## strontium metatantalate (SrTa₂O₆) (space group No. 123)
r²SCANh results
unit-cell volume (9 atoms): 122.4 Å³
volume per atom: 13.60 Å³